Simulation summary

| Compound | Space group | Theory | Curie temperature TC by total-energy mapping [K] |
|---|---|---|---|
| V2O3 | #60 | r2SCAN+U fit to orders, Monte Carlo | 120 |